Calculated properties

rhombohedral Ag₄NiPd₃F₁₂ [R3, No. 146] by r2SCAN+U -> net magnetic moment 0.00 μB per atom
tetragonal KMg₂Mn₂As₃ [P4mm, No. 99] by DFT-r2SCAN -> net magnetic moment 0.00 μB per atom
triclinic Cs₅GdO₄ [P1̄, No. 2] by DFT-r2SCAN (remark: the magnetic order is undecided) -> net magnetic moment 0.70 μB per atom
orthorhombic indium monoiodide (InI) [Cmcm, No. 63] by optB86b-vdW -> net magnetic moment 0.00 μB per atom
tetragonal Ba₂RhO₄ [I4/mmm, No. 139] by DFT-PBEsol -> net magnetic moment 0.00 μB per atom
zinc-blende scandium(III) nitride by DFT-r2SCAN -> net magnetic moment 0.00 μB per atom
orthorhombic LuMnAsSe [Pmmn, No. 59] by DFT-r2SCAN -> net magnetic moment 0.00 μB per atom
rhombohedral Tl₃Se₂ [R3̄m, No. 166] by DFT-r2SCAN -> net magnetic moment 0.00 μB per atom
orthorhombic bismuth thioiodide (BiSI) [Pmmn, No. 59] by DFT-r2SCAN -> net magnetic moment 0.00 μB per atom
rhombohedral MgFe₂TiO₆ [R3, No. 146] by r2SCAN+U -> net magnetic moment 0.00 μB per atom
triclinic Cs₂PdAu₂(CN)₄ [P1̄, No. 2] by r2SCANh -> net magnetic moment 0.00 μB per atom
monoclinic NiNbSe₃ [C2/m, No. 12] by r2SCAN+rVV10 (remark: the magnetic order is undecided) -> net magnetic moment 0.09 μB per atom
trigonal Mg₂CdP₂ [P3̄m1, No. 164] by r2SCAN+rVV10 -> net magnetic moment 0.00 μB per atom
trigonal CaEuSnCl₆ [P312, No. 149] by r2SCAN+rVV10 (remark: the magnetic order is undecided) -> net magnetic moment 0.78 μB per atom
trigonal HgAs₂O₆ [P3̄1m, No. 162] by HSE06+D3 -> net magnetic moment 0.00 μB per atom
ScFeRh2 [Fm-3m] by DFT-r2SCAN -> net magnetic moment 1.15 μB per atom
cubic Ag₃GeO₄ [P4̄3n, No. 218] by DFT-r2SCAN -> net magnetic moment 0.12 μB per atom
rhombohedral La₁₃Rh₄Bi₉Te₄ [R3, No. 146] by DFT-r2SCAN -> net magnetic moment 0.00 μB per atom
RbMg4Bi2Te [P4/mmm] by r2SCAN+rVV10 -> net magnetic moment 0.00 μB per atom
orthorhombic thallous fluoride (TlF) [Pnma, No. 62] by optB86b-vdW -> net magnetic moment 0.00 μB per atom
orthorhombic Ba(SeH)I [P2₁2₁2₁, No. 19] by r2SCAN+rVV10 -> net magnetic moment 0.00 μB per atom
MnFe2 [I4/mmm] by DFT-r2SCAN -> net magnetic moment 0.00 μB per atom
hexagonal TiFeSi [P6̄2m, No. 189] by DFT-r2SCAN -> net magnetic moment 0.00 μB per atom
trigonal BaRu₂O₆ [P3̄1m, No. 162] by r2SCAN+rVV10 -> net magnetic moment 0.00 μB per atom